At the r2SCAN+rVV10 level, the IrO₂ (100) [P4₂/mnm]/RbTbS₂ (101̄4) [R3̄m] interface shows a shortest interatomic distance across the interface of 2.16 angstrom and an interface dipole barrier of 2.08 eV. At the r2SCAN+rVV10 level, P21/m HfSe3(001) on Fd-3m C(111) shows a shortest interatomic distance across the interface of 1.99 angstrom. According to r2SCAN+rVV10, the PtSi (100) [Pnma]/NdPO₄ (001) [P2₁/c] interface has a shortest interatomic distance across the interface of 1.72 angstrom and an interface dipole barrier of 0.72 eV. According to r2SCAN+rVV10, the TaN (101̄0) [P6̄m2]/CrSBr (001) [Pmmn] interface has a shortest interatomic distance across the interface of 3.45 angstrom and an interface dipole barrier of -0.09 eV. At the r2SCAN+rVV10 level, Pm-3m MgAg(110) on F-43m GaAs(110) shows a shortest interatomic distance across the interface of 2.60 angstrom and an interface dipole barrier of -0.410 eV. At the r2SCAN+rVV10 level, the TaB (010) [Cmcm]/ZrGeTe₄ (010) [Cmc2₁] interface shows a shortest interatomic distance across the interface of 2.55 angstrom and an interface dipole barrier of -0.480 eV. According to r2SCAN+rVV10, C2/m Nb6C5(110) on I4/mmm Sr2ZnN2(001) has a shortest interatomic distance across the interface of 2.04 angstrom and an interface dipole barrier of 2.71 eV. At the r2SCAN+rVV10 level, the ScAl₃ (110) [Pm3̄m]/GaAs (110) [F4̄3m] interface shows a shortest interatomic distance across the interface of 2.55 angstrom and an interface dipole barrier of -1.31 eV. At the r2SCAN+rVV10 level, the VN (100) [Fm3̄m]/InP (100) [F4̄3m] interface shows a shortest interatomic distance across the interface of 2.25 angstrom and an interface dipole barrier of -0.456 eV. According to r2SCAN+rVV10, the SiC (100) [F4̄3m]/PbZrO₃ (001) [Pbam] interface has a shortest interatomic distance across the interface of 1.70 angstrom. At the r2SCAN+rVV10 level, the InGaP₂ (001) [P4̄m2] [zincblende (100)]/CdSnP₂ (100) [I4̄2d] interface, lattice match 4 shows a shortest interatomic distance across the interface of 2.49 angstrom. At the r2SCAN+rVV10 level, Fm-3m Ac(110) on F-43m BAs(110), fit 3 shows a shortest interatomic distance across the interface of 2.60 angstrom and an interface dipole barrier of -2.21 eV. According to r2SCAN+rVV10, I41md NbAs(001) on P4/mmm FePt(001) has a shortest interatomic distance across the interface of 2.52 angstrom. According to r2SCAN+rVV10, the Hf₂S (0001) [P6₃/mmc]/LiF (100) [Fm3̄m] interface has a shortest interatomic distance across the interface of 2.16 angstrom and an interface dipole barrier of 2.21 eV. At the r2SCAN+rVV10 level, the Pd (111) [Fm3̄m]/MgTiO₃ (0001) [R3̄] interface shows a shortest interatomic distance across the interface of 2.41 angstrom and an interface dipole barrier of 1.10 eV. According to r2SCAN+rVV10, the Co (101̄0) [P6₃/mmc]/BiOBr (001) [P4/nmm] interface has a shortest interatomic distance across the interface of 2.48 angstrom and an interface dipole barrier of 0.345 eV. According to r2SCAN+rVV10, the Cu₆Sn₅ (110) [C2/c]/SiO₂ (101) [P4₁2₁2] interface has a shortest interatomic distance across the interface of 2.00 angstrom and an interface dipole barrier of -3.00 eV. According to r2SCAN+rVV10, Pnma TiSi(110) on Fm-3m GeTe(110) has a shortest interatomic distance across the interface of 2.44 angstrom and an interface dipole barrier of -0.40 eV. According to r2SCAN+rVV10, the V₆Si₅ (010) [Ibam]/Na₂HgO₂ (001) [I4/mmm] interface has a shortest interatomic distance across the interface of 1.66 angstrom and an interface dipole barrier of 0.66 eV. At the r2SCAN+rVV10 level, the Fe₄N (100) [Pm3̄m]/NbAs (001) [I4₁md] interface shows a shortest interatomic distance across the interface of 2.50 angstrom. According to r2SCAN+rVV10, the CuSe₂ (010) [Pnnm]/Nd₂O₃ (0001) [P3̄m1] interface has a shortest interatomic distance across the interface of 2.81 angstrom and an interface dipole barrier of 0.09 eV. According to r2SCAN+rVV10, the TaN (112̄0) [P6̄m2]/BaCO₃ (100) [Pnma] interface has a shortest interatomic distance across the interface of 2.12 angstrom and an interface dipole barrier of 2.09 eV. According to r2SCAN+rVV10, the TaAs (103) [I4₁md]/Bi₂In₄S₉ (100) [P2₁/m] interface has a shortest interatomic distance across the interface of 2.39 angstrom and an interface dipole barrier of -0.56 eV. At the r2SCAN+rVV10 level, the Pd₇Se₄ (100) [P2₁2₁2]/HfZrO₄ (001) [P1̄] [baddeleyite (001)] interface shows a shortest interatomic distance across the interface of 2.18 angstrom and an interface dipole barrier of -0.02 eV.